- CaNiAs (space group P63/mmc): r2SCAN Ni 3d PDOS per atom integrated over occupied states 9.0, EF-referenced center of mass of the occupied Ni 3d partial DOS -1.56 eV, As 4s PDOS per atom integrated over occupied states 1.7, EF-referenced center of mass of the occupied As 4s partial DOS -11.20 eV, As 4p PDOS per atom integrated over occupied states 4.4, EF-referenced center of mass of the occupied As 4p partial DOS -3.21 eV
- BaCaLa2Pt (space group P4/mmm): r2SCAN Pt 5d PDOS per atom integrated over occupied states 8.9, EF-referenced center of mass of the occupied Pt 5d partial DOS -3.87 eV
- rhombohedral Gd₂Fe₁₇: r2SCAN Gd 5d PDOS per atom integrated over occupied states 2.6, EF-referenced center of mass of the occupied Gd 5d partial DOS -2.21 eV, Gd 4f PDOS per atom integrated over occupied states 7.0, EF-referenced center of mass of the occupied Gd 4f partial DOS -4.60 eV, Fe 3d PDOS per atom integrated over occupied states 6.7, EF-referenced center of mass of the occupied Fe 3d partial DOS -2.45 eV
- orthorhombic lanthanum yttrium oxide (space group Pnma, orthorhombic): r2SCAN O 2p PDOS per atom integrated over occupied states 4.9, centre of gravity of the occupied O 2p states with respect to the top of the valence band -1.24 eV